Calculations on MgOs2O6 (C2/m) with DFT-r2SCAN yield a shear modulus of 98 GPa and a Young's modulus of 245 GPa.